Task: estimate the r2SCAN+U result for manganese(II) arsenate (Mn3(AsO4)2) (No. 14).
Answer: isochoric heat capacity (50 K) 47 J/(mol K), isochoric heat capacity (100 K) 114 J/(mol K), isochoric heat capacity (200 K) 199 J/(mol K), isochoric heat capacity (298 K) 244 J/(mol K), isochoric heat capacity (600 K) 296 J/(mol K) and isochoric heat capacity (1000 K) 313 J/(mol K)
Measurements on Mn3(AsO4)2 (phase not stated) find a heat capacity of 261.79 J/(mol K) (single crystal, 298.15 K).

Task: estimate the r²SCAN result for Ba2TmRuO6 (Fm-3m).
Answer: isochoric heat capacity (50 K) 46 J/(mol K), isochoric heat capacity (100 K) 106 J/(mol K), isochoric heat capacity (200 K) 173 J/(mol K), isochoric heat capacity (298 K) 205 J/(mol K), isochoric heat capacity (600 K) 236 J/(mol K) and isochoric heat capacity (1000 K) 244 J/(mol K)

Q: What does r²SCAN give for the silver copper tantalum sulfide AgCu2TaS4 (No. 111)?
A: The isochoric heat capacity (50 K) is 59.2 J/(mol K), the isochoric heat capacity (100 K) is 112.8 J/(mol K), the isochoric heat capacity (200 K) is 164.0 J/(mol K), the isochoric heat capacity (298 K) is 181.6 J/(mol K), the isochoric heat capacity (600 K) is 194.4 J/(mol K) and the isochoric heat capacity (1000 K) is 197.6 J/(mol K).

Q: What does r2SCAN+U give for Ca2Mn3O8 (C2/m)?
A: The isochoric heat capacity (50 K) is 17 J/(mol K), the isochoric heat capacity (100 K) is 69 J/(mol K), the isochoric heat capacity (200 K) is 174 J/(mol K), the isochoric heat capacity (298 K) is 235 J/(mol K), the isochoric heat capacity (600 K) is 296 J/(mol K) and the isochoric heat capacity (1000 K) is 313 J/(mol K).